Simulation summary

gallium(III) arsenate (I-4)
functional: PBEsol
remark: doubtful
mean bond length between the As site and its 4 nearest neighbours: 1.707 Å